ZrRuSi [P-62m] was studied in DFT-r2SCAN, where its real part of the dielectric constant at a wavelength of 633 nm equals 12 and its imaginary relative permittivity (2nk) at 633 nm equals 27.
TiPt2Zn3 [C2/m] was studied in DFT-r2SCAN, where its real part of the dielectric constant at a wavelength of 633 nm equals 8.8 and its imaginary relative permittivity (2nk) at 633 nm equals 26.